DFT results

| Formula | Space group | Case | Functional | Remark | Result |
|---|---|---|---|---|---|
| monoclinic AgC₄O₂Br₂ | P2₁/c | - | r2SCAN+rVV10 | - | electron mass (at 16° from the normal to the bc plane) 0.74 m_e; electron mass (at 16° from c) 2.2 m_e; electron mass (along b) 2.8 m_e |
| BaSrTi2O6 | P4/mmm | - | DFT (r2SCAN) | - | density 5.587 g/cm³; mean distance to the nearest neighbour 2.140 Å; lattice constant a 5.598 Å; lattice constant c 3.952 Å; mean distance from the Ti site to its 6 nearest neighbours 1.978 Å |
| tetragonal Co₂HfSi₂ | I4/mmm | - | rev-vdW-DF2 | - | density of states within about 0.4 eV of the Fermi level 0.559 states/eV per atom |
| hexagonal CsIrTe₂ | P6₃/mmc | - | DFT (r2SCAN) | - | volume 30.9 Å³ per atom |
| orthorhombic PdSeO₃ | Pnma | - | DFT (r2SCAN) | - | energy of formation -0.66 eV per atom |
| ZrPd6Al5 | Cmmm | - | DFT (r2SCAN) | - | field gradient Vzz (Zr) -2.08 ×10²¹ V/m²; field gradient's asymmetry (Zr) 0.44; quadrupole coupling size (Zr) 8.84 MHz; highest NQR line (Zr) 2.56 MHz |
| hexagonal Ni₆InSn | P6̄m2 | neutral carbon at an interstitial site, simulation box of 24 atoms | DFT (r2SCAN) | - | largest shift of a host atom 0.080 Å |
| hexagonal Sc₂CuAs₂ | P6₃/mmc | - | DFT (r2SCAN) | - | energy of formation -1.16 eV per atom |
| Y(SeO4)F | C2/m | - | DFT (r2SCAN) | - | isochoric specific heat at 298 K 0.523 J/(g K) |
| InNbO4 | C2/m | at 300 K | DFT (r2SCAN) | - | cubic forces at classical thermal displacements percent of harmonic 14; four phonon percent of heat carrying phonons scattering 8; tunnelling percent of conductivity 6 |
| cubic Cr₃RhN | Pm3̄m | - | DFT (r2SCAN) | - | states at the Fermi level per eV per atom of its element (Cr 3d) 0.81; states at the Fermi level per eV per atom of its element (Rh 4d) 0.69; states at the Fermi level per eV per atom of its element (N 2p) 0.064 |
| LaAgSbF | P4/nmm | - | hybrid DFT (HSE06) | - | calculated band gap 0.22 eV |
| YbTl | Pm-3m | - | DFT (r2SCAN) | - | energy of formation -0.54 eV per atom |
| trigonal SrEuCd₂Sn₂ | P3m1 | - | DFT (r2SCAN) | - | sizes of spin moments (with spin-orbit coupling, Eu) 6.87 μB |
| hexagonal NdCuIn (0001) surface | P6̄2m | top layer Cu₂In₃, then Nd₃Cu and, on the other side, top layer Nd₃Cu, then Cu₂In₃ | DFT (r2SCAN) | - | mean surface energy 1.26 J/m²; mean tensile surface stress averaged over directions 0.7 N/m |
| Cu2MoO4 | Fd-3m | - | DFT (r2SCAN) | - | electronic permittivity 11.2; ionic permittivity 3.77; refractive index 3.35; birefringence 0.000; reflectance below the gap 0.291; electronic polarisability 14.5 Å³ per formula unit |
| rhombohedral MgZrTi₃S₈ | R3̄m | - | DFT (r2SCAN) | - | bulk modulus 52 GPa |
| Sr2GaNbO6 | Fm-3m | - | DFT (r2SCAN) | - | energy above hull 0.0 meV/atom; cohesive energy 5.96 eV/atom; density 5.86 g/cm³ |
| cubic Mn₃ZnC | Pm3̄m | (110) biaxial strain, ε = -1.2% | MACE-MPA-0 (machine-learned potential) | - | lowest optical phonon at the zone centre (negative if imaginary) 134.4 cm⁻¹ |
| orthorhombic ordered Zr₀.₅Ti₀.₅Ni₃ | Cmmm | - | DFT-PBEsol | - | lowest optical phonon at the zone centre (negative if imaginary) 111.7 cm⁻¹ |
| orthorhombic TlAg₂AsS₄ | I222 | - | DFT (r2SCAN) | - | electrons per atom (filled shells, Tl 6s) 2.0; band centre from the valence band top (filled shells, Tl 6s) -4.70 eV; electrons per atom (filled shells, Tl 6p) 0.9; electrons per atom (filled shells, Ag 4d) 9.8; band centre from the valence band top (filled shells, Ag 4d) -3.82 eV; electrons per atom (filled shells, As 4s) 1.4 |
| cubic InNbCu₄ | F4̄3m | - | vdW-DF-cx | doubtful: a missing or small moment may come from starting with too little spin, or none | density of states within about 0.2 eV of the Fermi level 1.196 states/eV per atom; largest spin moment on one atom 0.001 μB |
| orthorhombic Ga₅P₃Se₃ | Pmm2 | magnesium incorporated on the gallium sublattice, at (x, y, z) = (0, 0.34, 0.01), Wyckoff 2g | hybrid DFT (HSE06) | further charges may be stable | transition level above valence band (+1/0) 0.17 eV; transition level below conduction band (+1/0) 1.42 eV; transition level above valence band (0/-1) 0.42 eV; transition level below conduction band (0/-1) 1.17 eV |
| tetragonal SrPtGe₂Si | I4mm | - | DFT (r2SCAN) | - | states at Fermi level with spin-orbit coupling 0.30 per eV per atom |
| tetragonal Ni₆RhPt | P4/mmm | - | DFT (r2SCAN) | - | states at Fermi level with spin-orbit coupling 1.17 per eV per atom; cohesive energy with spin-orbit coupling 4.76 eV/atom |
| Rb4Cd3Br10 | I4/mmm | - | r2SCAN+rVV10 | - | energy above hull 37 meV/atom; cohesive energy 2.79 eV/atom; density 4.29 g/cm³ |
| Rb2PdBr2Cl2 | Cmmm | - | r2SCAN+rVV10 | - | distance to the next valence band 0.16 eV |
| Y2AsS | R-3m | - | DFT (r2SCAN) | - | phonon energy below which half of the resistivity at 77 K lies 16 meV |
| monoclinic SrAgSbTe₃ | P2₁/m | - | hybrid DFT (HSE06) | - | calculated least direct gap 1.23 eV; calculated band gap with spin-orbit coupling 0.90 eV; calculated least direct gap with spin-orbit coupling 1.00 eV |
| tetragonal TiPd₅Cu₂ | I4/mmm | - | hybrid DFT (HSE06) | doubtful: it includes the strain energy of another functional's geometry | energy of formation -0.50 eV per atom |
| Cu3In2Sn3 | R-3m | - | hybrid DFT (HSE06) | doubtful: it relaxed to a cell whose proportions differ from the given one's by over 8% | energy of formation 0.20 eV per atom |
| hexagonal Cu₅Si | P6̄2m | - | DFT (r2SCAN) | - | wavelength (dip in reflectance) 420 nm; reflectance (dip in reflectance) 45 % |